Simulation summary

AlBNP (space group P-6m2) / PBE+D3(BJ) / unit-cell volume (Z = 1) 56.04 Å³ / volume per atom 14.01 Å³
tetragonal Sn2Zn3As2O2 (space group I4/mmm, No. 139) / SevenNet-0 (machine-learned potential) / unit cell volume (18 atoms) 319.8 Å³
Cs2SnI6 (space group Fm-3m) / PET-OMat-S (machine-learned potential) / conventional cell volume (36 atoms) 1753 Å³
TlCdRhCl6 (space group P312) / DFT-r2SCAN / conventional cell volume (9 atoms) 256.8 Å³ / volume per atom 28.53 Å³